Simulation summary

r²SCAN predicts that NiCu in Pmmn, orthorhombic has a Bader volume averaged over Ni sites of 11.1 Å^3 and a Bader volume averaged over Cu sites of 10.8 Å^3.